When tetragonal Cu6InSn (P4/mmm, #123) is calculated with BLYP, the conventional cell volume (8 atoms) is 125.0 Å³. When orthorhombic Hf2PdSi2 (Immm, #71) is calculated with PBEsol, the conventional cell volume is 162.3 Å³ and the number of formula units Z is 2. When rhombohedral SbScF6 (R-3, #148) is calculated with PET-MAD-S 1.6+D3(BJ) (machine-learned potential) (remark: doubtful: it relaxed to a cell whose proportions differ from the given one's by over 8%), the conventional cell volume (hexagonal axes, Z = 3) is 365.8 Å³. We ran PBEsol on tetragonal ordered Hf0.5Ti0.5Zn2Al3 (I-42m, #121) and found that its conventional cell volume (24 atoms) is 396.6 Å³ and its volume per atom is 16.53 Å³.